{"compound": "ordered Ba0.25Sr0.5Ca0.25Te", "space_group": "P2/m, No. 10", "method": "DFT (PBEsol)", "static dielectric constant": 12.9}